First-principles data

C18H17BrN2O2 (P21) | r2SCAN+rVV10 | number of 2p electrons per nitrogen atom in filled states: 3.3 | mean energy of the filled nitrogen 2p states measured from the valence band edge: -5.75 eV | number of 4p electrons per bromine atom in filled states: 5.0 | mean energy of the filled bromine 4p states measured from the valence band edge: -2.87 eV
C6H21Cl3N2 (P21) | r2SCAN+rVV10 | number of 3p electrons per chlorine atom in filled states: 5.6 | mean energy of the filled chlorine 3p states measured from the valence band edge: -0.58 eV
tetragonal Pd7InBi2Te2 (I4/mmm, #139) | r²SCAN | number of 5p electrons per tellurium atom in filled states: 4.1 | barycentre of the filled part of the Te 5p band referenced to the Fermi energy: -3.41 eV
rhombohedral Cs2Na2ZnAs2 (R-3m, #166) | r2SCAN+rVV10 | number of 4p electrons per arsenic atom in filled states: 4.7 | mean energy of the filled arsenic 4p states measured from the valence band edge: -0.95 eV
monoclinic La6PSe2S3 (C2/m, #12) | r2SCAN+rVV10 | number of 5d electrons per lanthanum atom in filled states: 2.1 | number of 4f electrons per lanthanum atom in filled states: 0.2 | barycentre of the filled part of the La 4f band referenced to the Fermi energy: -2.44 eV | number of 3p electrons per phosphorus atom in filled states: 3.7 | barycentre of the filled part of the P 3p band referenced to the Fermi energy: -2.72 eV | number of 4p electrons per selenium atom in filled states: 4.5
Ni2FePdO6 (R3) | r2SCAN+U | number of 2p electrons per oxygen atom in filled states: 5.0 | barycentre of the filled part of the O 2p band referenced to the Fermi energy: -3.47 eV
orthorhombic HfZnAl (Imma, #74) | r²SCAN | number of 5d electrons per hafnium atom in filled states: 3.3 | barycentre of the filled part of the Hf 5d band referenced to the Fermi energy: -1.71 eV | number of 3d electrons per zinc atom in filled states: 9.9 | barycentre of the filled part of the Zn 3d band referenced to the Fermi energy: -7.54 eV | number of 3p electrons per aluminum atom in filled states: 2.8 | barycentre of the filled part of the Al 3p band referenced to the Fermi energy: -3.49 eV
orthorhombic SrCu3In3 (Pmmn, #59) | r²SCAN | number of 3d electrons per copper atom in filled states: 9.8 | barycentre of the filled part of the Cu 3d band referenced to the Fermi energy: -3.10 eV | number of 5s electrons per indium atom in filled states: 1.3 | barycentre of the filled part of the In 5s band referenced to the Fermi energy: -5.54 eV | number of 5p electrons per indium atom in filled states: 2.5 | barycentre of the filled part of the In 5p band referenced to the Fermi energy: -2.86 eV